crystal & symmetry & functional & result \\
\hline
LiYCl4 & C2/m, monoclinic & r2SCAN+D3(BJ) & cell volume (12 atoms) 298.7 Å³ \\
Be10P2Se7 & P3m1, trigonal & r2SCAN+rVV10 & cell volume 307.0 Å³; number of formula units Z 1 \\
SrZr4Te8 & C2/m, monoclinic & r2SCAN+rVV10 & cell volume 888.2 Å³; number of atoms in the cell 26 \\
LaCuF6 & R-3m, rhombohedral & SevenNet-l3i5+D3(BJ) (machine-learned potential) & cell volume (hexagonal axes) 289.3 Å³; number of formula units Z 3 \\
V6MnGa & P4/mmm, tetragonal & r2SCAN & cell volume 105.4 Å³; number of formula units Z 1 \\
thortveitite-type Mg2As2O7 & - & PBE & cell volume 275.0 Å³; number of formula units Z 2; volume per atom 12.50 Å³ \\
Sr8Pa3RuF44 & P1, triclinic & r2SCAN & cell volume 906.1 Å³; number of atoms in the cell 56 \\
4H-SnS2 & P63mc & PBEsol+D3 & cell volume 130.8 Å³; number of atoms in the cell 6 \\
MgCu2GeTe4 & I-42m, tetragonal & r2SCAN & cell volume 455.1 Å³; number of atoms in the cell 16; volume per atom 28.44 Å³ \\
Rb2SnO2 & P21/c & r2SCAN+rVV10 & cell volume (20 atoms) 483.2 Å³; volume per atom 24.16 Å³ \\
LaZn2Ga4 & Cmmm, orthorhombic & r2SCAN & cell volume 267.5 Å³; number of formula units Z 2; volume per atom 19.11 Å³ \\
Ta2TiVC4 & P2/m, monoclinic & PBE & cell volume 83.15 Å³; number of formula units Z 1; volume per atom 10.39 Å³ \\